First-principles data

Crystal  Symmetry  Method  Result
GaAlTiO5  Pnma  r²SCAN  unit-cell volume 371.2 Å³; number of formula units Z 4
TaCl4  Immm  PBE  volume of the unit cell 631.6 Å³; number of atoms in the cell 20
Na4CuPdF8  P-1  MACE-MPA-0 (machine-learned potential)  volume of the unit cell 192.6 Å³; number of atoms in the cell 14
ErV2  P6/mmm  HSE06  unit-cell volume (Z = 1) 53.99 Å³